Computed values

According to r2SCAN+rVV10, orthorhombic barium hafnium oxide Ba$_{2}$HfO$_{4}$ in Pbam has a volume of the conventional unit cell (Z = 2) of 232.6 Å³ and a volume per atom of 16.62 Å³.

According to PET-OMat-S (machine-learned potential), Ga4NAs3 in I-42m has a volume of the conventional unit cell (Z = 2) of 320.5 Å³.

At the DFT (PBE) level, rhombohedral Co-Au-Tl-Al compound CoAuTl$_{2}$Al$_{2}$ in R$\bar{3}$m shows a volume of the conventional unit cell (hexagonal axes) of 390.0 Å³ and a number of formula units Z of 3.

According to DFT (r2SCAN), monoclinic Ba-Au-Ga compound Ba$_{3}$Au$_{8}$Ga$_{3}$ in C2/m has a volume of the conventional unit cell of 661.1 Å³, a number of formula units Z of 2 and a volume per atom of 23.61 Å³.

At the PET-OMat-S (machine-learned potential) level, cubic Ta-Ni-Pt compound Ta$_{6}$NiPt in Pm$\bar{3}$ shows a volume of the conventional unit cell (Z = 1) of 135.8 Å³.

According to DFT (PBEsol), orthorhombic tantalum niobium germanide TaNb$_{2}$Ge$_{6}$ in C222 has a volume of the conventional unit cell of 285.3 Å³, a number of atoms in the cell of 18 and a volume per atom of 15.85 Å³.

According to DFT (r2SCAN), orthorhombic Na$_{2}$La$_{2}$Ag(BO$_{3}$)$_{3}$ in Ima2 has a volume of the conventional unit cell of 862.2 Å³, a number of formula units Z of 4 and a volume per atom of 12.68 Å³.

At the DFT (r2SCAN) level, CdHgSeTe in Pmm2 shows a volume of the conventional unit cell of 129.1 Å³ and a number of formula units Z of 1.

According to rigid-ion Morse (force field), monoclinic TiSi$_{2}$O$_{6}$ in C2/c has a volume of the conventional unit cell of 415.0 Å³ and a number of formula units Z of 4.

According to DFT (r2SCAN), tetragonal Sc-Hf-Co compound Sc$_{3}$Hf$_{6}$Co$_{8}$ in I4/mmm has a volume of the conventional unit cell (Z = 2) of 559.3 Å³.

At the vdW-DF3-opt2 level, tetragonal Sc-Ti-Ni-Al compound ScTiNi$_{4}$Al$_{2}$ in P4/mmm shows a volume of the conventional unit cell (8 atoms) of 104.2 Å³.

According to DFT (r2SCAN), B2 TiPt in Pm$\bar{3}$m has a volume of the conventional unit cell of 31.58 Å³ and a number of atoms in the cell of 2.

At the DFT (r2SCAN) level, monoclinic La-Ir-Zn-In compound La$_{2}$IrZnIn in P2$_{1}$/m shows a volume of the conventional unit cell of 257.7 Å³ and a number of atoms in the cell of 10.

At the DFT (r2SCAN) level, trigonal HgSnTeO$_{6}$ in P$\bar{3}$1c shows a volume of the conventional unit cell of 239.9 Å³ and a number of formula units Z of 2.

According to PBE+D3(BJ), SiO2 in Fd-3m has a volume of the conventional unit cell of 422.6 Å³, a number of atoms in the cell of 24 and a volume per atom of 17.61 Å³.

According to r2SCAN+rVV10, tetragonal lead hafnium zirconium oxide Pb$_{2}$HfZrO$_{6}$ in P4/mmm has a volume of the conventional unit cell of 141.3 Å³ and a number of formula units Z of 1.